When the V_Be defect in HgBeSe2 (space group I-42d) is calculated with r2SCAN with HSE06 band edges, the transition level above valence band (+2/0) is 0.39 eV, the transition level below conduction band (+2/0) is 1.47 eV, the transition level above valence band (0/-2) is 0.61 eV and the transition level below conduction band (0/-2) is 1.25 eV.